DFT results

Within r²SCAN+rVV10, monoclinic MgH6S4O16 (space group P21/c) is found to have a K/G of 1.43, a vl of 4.37 km s⁻¹, a transverse wave speed cT of 2.63 km s⁻¹, a mean sound speed of 2.91 km s⁻¹, a characteristic Debye temperature Θ of 394 K and a κ_min of 1.1 W/m·K.